Calculated properties

r2SCAN+rVV10 run on cadmoselite (cadmium(II) selenide) finished: isochoric specific heat at 298 K = 0.251 J/(g K)
r2SCAN+U run on AgZnNiF6 in C2/c finished: isochoric specific heat at 298 K = 0.562 J/(g K)
r²SCAN run on CsK(ClO4)2 in R-3m finished: isochoric specific heat at 298 K = 0.551 J/(g K)
r²SCAN run on BaTe₃O₇ in P2₁/c finished: isochoric specific heat at 298 K = 0.346 J/(g K)
r²SCAN run on SrPdF₄ in I4/mcm finished: isochoric specific heat at 298 K = 0.481 J/(g K)
r2SCAN+U run on InGaVF₆ in P312 finished: isochoric specific heat at 298 K = 0.549 J/(g K)
r²SCAN run on cubic antiperovskite Ca₃SbN finished: isochoric specific heat at 298 K = 0.442 J/(g K)
r2SCAN+U run on LiFeAs₂O₇ in C2 finished: isochoric specific heat at 298 K = 0.612 J/(g K)
r²SCAN run on AuInS in P2₁/c finished: isochoric specific heat at 298 K = 0.205 J/(g K)
r²SCAN run on sphene (calcium titanosilicate) in C2/c finished: isochoric specific heat at 298 K = 0.710 J/(g K)
r2SCAN+rVV10 run on Cs₃SbO₃ in P2₁3 finished: isochoric specific heat at 298 K = 0.274 J/(g K)
r²SCAN run on Cs3Al2F9 in P63/mmc finished: isochoric specific heat at 298 K = 0.467 J/(g K)